Simulation summary

1. Bi2AuAg2K2Fr [C2/m, monoclinic]: r2SCAN conventional cell volume (16 atoms) 547.4 Å³
2. CrNiCe2S5 [Cmc2_1, orthorhombic]: r2SCAN conventional cell volume (36 atoms) 707.4 Å³
3. BiMgBaSb [I4/mmm, tetragonal]: r2SCAN+rVV10 conventional cell volume 529.4 Å³, number of atoms in the cell 16, volume per atom 33.09 Å³
4. MgGeIn2Sb2O8 [Cm, monoclinic]: r2SCAN conventional cell volume (Z = 2) 435.7 Å³, volume per atom 15.56 Å³
5. Mn2TmCaO6 [Pmc2_1, orthorhombic]: PBE+U conventional cell volume (20 atoms) 221.8 Å³
6. AlIn5P4Sb2 [P3m1, trigonal]: optB88-vdW conventional cell volume 340.9 Å³, number of atoms in the cell 12, volume per atom 28.41 Å³
7. MoNi2 [P6_3/mmc, hexagonal]: SevenNet-0 (machine-learned potential) conventional cell volume (Z = 4) 145.6 Å³
8. K2Hg2Sb2Te5Se [Pmn21]: r2SCAN conventional cell volume 902.9 Å³, number of formula units Z 2
9. NbWRuC3 [Amm2]: MS-B86bl conventional cell volume (12 atoms) 125.7 Å³
10. Zn4Pt [Im-3m, cubic]: r2SCAN conventional cell volume (10 atoms) 187.0 Å³
11. AlIn7N4P4 [P3m1, trigonal]: r2SCAN-L conventional cell volume (16 atoms) 316.0 Å³
12. CmOAt [P4/nmm, tetragonal]: r2SCAN+rVV10 conventional cell volume (6 atoms) 155.5 Å³
13. Hg2Cd5S7 [R3m, rhombohedral]: PET-OMat-S (machine-learned potential) conventional cell volume (hexagonal axes) 1108 Å³, number of atoms in the cell 42
14. Fe3Mn [C2/m, monoclinic]: PET-OMat-S (machine-learned potential) conventional cell volume 83.16 Å³, number of atoms in the cell 8
15. Be7Os2LiSi2 [P3m1, trigonal]: r2SCAN conventional cell volume 116.5 Å³, number of formula units Z 1
16. Ti2HfPb3O9 [P4/mmm, tetragonal]: SevenNet-l3i5 (machine-learned potential) conventional cell volume (15 atoms) 197.9 Å³
17. Pt3Te4Se2 [R3, rhombohedral]: SCAN+rVV10 conventional cell volume (hexagonal axes, Z = 3) 620.3 Å³
18. RuCo5 [Cmmm]: r2SCAN conventional cell volume 138.3 Å³, number of formula units Z 2
19. aluminium (Al) [P6/mmm, hexagonal]: r2SCAN conventional cell volume (5 atoms) 111.4 Å³
20. Mo2NbTa3C6 [P3m1, trigonal]: LDA conventional cell volume 127.1 Å³, number of atoms in the cell 12, volume per atom 10.59 Å³
21. GaNa2BO4 [I-4, tetragonal]: SevenNet-l3i5 (machine-learned potential) conventional cell volume (16 atoms) 175.9 Å³
22. GaInZn2Ag4 [Cmmm, orthorhombic]: PET-OMat-S (machine-learned potential) conventional cell volume 284.0 Å³, number of formula units Z 2
23. alpha-ditantalum carbide: LDA conventional cell volume (Z = 1) 39.96 Å³
24. Ga2InP3 [P3m1, trigonal]: LDA conventional cell volume 129.3 Å³, number of formula units Z 1
25. MoIn2O3 [P1, triclinic]: r2SCAN conventional cell volume 813.2 Å³, number of formula units Z 9, volume per atom 15.06 Å³
26. zinc-blende SnC [F-43m]: MS0 conventional cell volume (Z = 4) 129.8 Å³
27. moissanite-6H (carborundum): Vashishta (force field) conventional cell volume 123.8 Å³, number of formula units Z 6
28. 4H-Ge [P63/mmc]: Tersoff (force field) conventional cell volume 181.0 Å³, number of atoms in the cell 8
29. NaFr2SbCl6 [Fm-3m, cubic]: r2SCAN+rVV10 conventional cell volume 1237 Å³, number of atoms in the cell 40
30. Lu3SeP2 [Immm, orthorhombic]: LDA conventional cell volume 241.9 Å³, number of atoms in the cell 12
31. GeSi2N4 [I-42d, tetragonal]: PBE conventional cell volume (28 atoms) 290.0 Å³, volume per atom 10.36 Å³
32. Pb3CdS3Se [R3m, rhombohedral]: PBEsol conventional cell volume (hexagonal axes, 24 atoms) 592.7 Å³, volume per atom 24.69 Å³